At the r²SCAN level, SrCaPd (Pnma) shows an E_above_hull of 83 meV per atom, a cohesive energy of 3.08 eV atom⁻¹, a density of states at the Fermi energy of 0.57 per eV per atom, an unrenormalised electronic heat capacity coefficient of 4.02 mJ/(mol K²) and a density of 4.25 g cm⁻³.
According to r²SCAN, Mo<sub>4</sub>Cr (I4/m) has an E_above_hull of 97 meV per atom, a cohesive energy of 5.10 eV atom⁻¹, a density of states at the Fermi energy of 0.40 per eV per atom, an unrenormalised electronic heat capacity coefficient of 4.70 mJ/(mol K²) and a density of 9.64 g cm⁻³.
At the r²SCAN level, Hf3TaN (Pm-3m) shows an E_above_hull of 82 meV per atom, a cohesive energy of 7.13 eV atom⁻¹, a density of states at the Fermi energy of 0.50 per eV per atom, an unrenormalised electronic heat capacity coefficient of 5.90 mJ/(mol K²), a density of 13.86 g cm⁻³ and a formation energy per atom including spin-orbit coupling of -0.763 eV atom⁻¹.
According to r²SCAN, Ti5VC3 (C2/m) has an E_above_hull of 58 meV per atom, a cohesive energy of 6.36 eV atom⁻¹, a density of states at the Fermi energy of 0.57 per eV per atom, an unrenormalised electronic heat capacity coefficient of 12.15 mJ/(mol K²) and a density of 4.72 g cm⁻³.
At the r²SCAN level, Hf2Cu2Ga3 (C2/m) shows an E_above_hull of 67 meV per atom, a cohesive energy of 4.51 eV atom⁻¹, a density of states at the Fermi energy of 0.36 per eV per atom, an unrenormalised electronic heat capacity coefficient of 5.88 mJ/(mol K²), a density of 10.43 g cm⁻³ and a formation energy per atom including spin-orbit coupling of -0.364 eV atom⁻¹.
According to r²SCAN, Ti<sub>3</sub>Nb<sub>2</sub>Sn (Cmmm) has an E_above_hull of 40 meV per atom, a cohesive energy of 5.23 eV atom⁻¹, a density of states at the Fermi energy of 1.06 per eV per atom, an unrenormalised electronic heat capacity coefficient of 15.00 mJ/(mol K²), a density of 6.96 g cm⁻³ and a formation energy per atom including spin-orbit coupling of -0.199 eV atom⁻¹.
According to r²SCAN, Ti8CoAl2 (Immm) has an E_above_hull of 90 meV per atom, a cohesive energy of 4.69 eV atom⁻¹, a density of states at the Fermi energy of 0.72 per eV per atom, an unrenormalised electronic heat capacity coefficient of 18.6 mJ/(mol K²) and a density of 4.57 g cm⁻³.
According to r²SCAN, La6Sn2Ge (Amm2) has an E_above_hull of 44 meV per atom, a cohesive energy of 4.51 eV atom⁻¹, a density of states at the Fermi energy of 0.71 per eV per atom, an unrenormalised electronic heat capacity coefficient of 14.94 mJ/(mol K²), a density of 6.51 g cm⁻³ and a formation energy per atom including spin-orbit coupling of -0.732 eV atom⁻¹.
According to r²SCAN+rVV10, K<sub>3</sub>Ga<sub>2</sub>Sb<sub>2</sub> (Immm) has an E_above_hull of 0.0 meV per atom, a cohesive energy of 2.55 eV atom⁻¹, a density of states at the Fermi energy of 0.26 per eV per atom, an unrenormalised electronic heat capacity coefficient of 4.27 mJ/(mol K²), a density of 3.54 g cm⁻³ and a formation energy per atom including spin-orbit coupling of -0.494 eV atom⁻¹.
At the r²SCAN level, HgCd2O3 (Imm2) shows an E_above_hull of 136 meV per atom, a cohesive energy of 2.71 eV atom⁻¹, a density of states at the Fermi energy of 0.015 per eV per atom, an unrenormalised electronic heat capacity coefficient of 0.24 mJ/(mol K²), a density of 7.81 g cm⁻³ and a formation energy per atom including spin-orbit coupling of -0.849 eV atom⁻¹.
According to r²SCAN, MgHfCoIr (F-43m) has an E_above_hull of 17 meV per atom, a cohesive energy of 5.53 eV atom⁻¹, a density of states at the Fermi energy of 0.36 per eV per atom, an unrenormalised electronic heat capacity coefficient of 3.44 mJ/(mol K²), a density of 12.2 g cm⁻³ and a formation energy per atom including spin-orbit coupling of -0.552 eV atom⁻¹.
According to r²SCAN, CrFe<sub>3</sub>As<sub>4</sub> (Pm) has an E_above_hull of 49 meV per atom, a cohesive energy of 3.75 eV atom⁻¹, a density of states at the Fermi energy of 0.52 per eV per atom, an unrenormalised electronic heat capacity coefficient of 9.76 mJ/(mol K²) and a density of 7.25 g cm⁻³.
At the r²SCAN level, Ca6Zn2Ga (Immm) shows an E_above_hull of 35 meV per atom, a cohesive energy of 2.25 eV atom⁻¹, a density of states at the Fermi energy of 0.56 per eV per atom, an unrenormalised electronic heat capacity coefficient of 11.79 mJ/(mol K²) and a density of 2.68 g cm⁻³.
At the r²SCAN level, ScZrNiIr (F-43m) shows an E_above_hull of 41 meV per atom, a cohesive energy of 6.12 eV atom⁻¹, a density of states at the Fermi energy of 0.70 per eV per atom, an unrenormalised electronic heat capacity coefficient of 6.64 mJ/(mol K²), a density of 9.61 g cm⁻³ and a formation energy per atom including spin-orbit coupling of -0.744 eV atom⁻¹.
At the r²SCAN level, ScPt<sub>2</sub>In<sub>2</sub> (Pmmn) shows an E_above_hull of 10 meV per atom, a cohesive energy of 4.93 eV atom⁻¹, a density of states at the Fermi energy of 0.46 per eV per atom, an unrenormalised electronic heat capacity coefficient of 5.45 mJ/(mol K²), a density of 10.95 g cm⁻³ and a formation energy per atom including spin-orbit coupling of -0.865 eV atom⁻¹.
According to r²SCAN+rVV10, Pa2 Rb3 Se6 U1 (C2/m) has an E_above_hull of 22 meV per atom, a cohesive energy of 4.77 eV atom⁻¹, a density of states at the Fermi energy of 0.59 per eV per atom, an unrenormalised electronic heat capacity coefficient of 16.7 mJ/(mol K²), a density of 6.46 g cm⁻³ and a formation energy per atom including spin-orbit coupling of -1.544 eV atom⁻¹.
According to r²SCAN, Fe3Ir (P4/mmm) has an E_above_hull of 0.0 meV per atom, a cohesive energy of 5.44 eV atom⁻¹, a density of states at the Fermi energy of 0.35 per eV per atom, an unrenormalised electronic heat capacity coefficient of 3.28 mJ/(mol K²), a density of 11.73 g cm⁻³ and a formation energy per atom including spin-orbit coupling of -0.163 eV atom⁻¹.
At the r²SCAN level, CaZn<sub>11</sub>Ga (C2/m) shows an E_above_hull of 61 meV per atom, a cohesive energy of 1.76 eV atom⁻¹, a density of states at the Fermi energy of 0.20 per eV per atom, an unrenormalised electronic heat capacity coefficient of 6.1 mJ/(mol K²) and a density of 6.82 g cm⁻³.
According to r²SCAN, Mo<sub>3</sub>CrB<sub>4</sub> (Amm2) has an E_above_hull of 27 meV per atom, a cohesive energy of 6.12 eV atom⁻¹, a density of states at the Fermi energy of 0.47 per eV per atom, an unrenormalised electronic heat capacity coefficient of 8.88 mJ/(mol K²) and a density of 7.99 g cm⁻³.
According to r²SCAN, EuPdPb2 (Cmcm) has an E_above_hull of 0.0 meV per atom, a cohesive energy of 3.58 eV atom⁻¹, a density of states at the Fermi energy of 0.45 per eV per atom, an unrenormalised electronic heat capacity coefficient of 4.28 mJ/(mol K²), a density of 10.76 g cm⁻³ and a formation energy per atom including spin-orbit coupling of -0.603 eV atom⁻¹.
According to r²SCAN, CaTiTaIr2 (I-4m2) has an E_above_hull of 0.0 meV per atom, a cohesive energy of 6.50 eV atom⁻¹, a density of states at the Fermi energy of 0.61 per eV per atom, an unrenormalised electronic heat capacity coefficient of 7.20 mJ/(mol K²), a density of 10.85 g cm⁻³ and a formation energy per atom including spin-orbit coupling of -0.714 eV atom⁻¹.
According to r²SCAN+rVV10, VSbTe<sub>4</sub> (C2/m) has an E_above_hull of 88 meV per atom, a cohesive energy of 3.20 eV atom⁻¹, a density of states at the Fermi energy of 0.37 per eV per atom, an unrenormalised electronic heat capacity coefficient of 5.28 mJ/(mol K²), a density of 6.31 g cm⁻³ and a formation energy per atom including spin-orbit coupling of -0.240 eV atom⁻¹.
At the r²SCAN+rVV10 level, Sr3YSe4 (Cmmm) shows an E_above_hull of 33 meV per atom, a cohesive energy of 4.89 eV atom⁻¹, a density of states at the Fermi energy of 0.26 per eV per atom, an unrenormalised electronic heat capacity coefficient of 4.80 mJ/(mol K²) and a density of 4.92 g cm⁻³.
According to r²SCAN+rVV10, Ba<sub>6</sub>SbSe<sub>4</sub> (Cmcm) has an E_above_hull of 34 meV per atom, a cohesive energy of 4.46 eV atom⁻¹, a density of states at the Fermi energy of 0.12 per eV per atom, an unrenormalised electronic heat capacity coefficient of 3.1 mJ/(mol K²), a density of 4.88 g cm⁻³ and a formation energy per atom including spin-orbit coupling of -2.015 eV atom⁻¹.